Task: estimate the DFT (r2SCAN) result for a fluorine interstitial in Ba₂Pd₃In₅ (Ibam).
Answer: E_b of one added F atom 3.79 eV, volume change on inserting one F atom 11.1 Å3 and change in total magnetization of the cell upon insertion of one F atom 0.00 Bohr magnetons